Computed values

CmHPo (P-6m2); r2SCAN; total magnetic moment 0.00 μB per formula unit
tetragonal RaCo2CmO5 (P4/mmm); r2SCAN+U; total magnetic moment 0.00 μB per formula unit